Hf2NbSe6 (C2/m)
functional: HSE06+D3(BJ)
remark: doubtful: it includes the strain energy of another functional's geometry
E_form: -1.3 eV per atom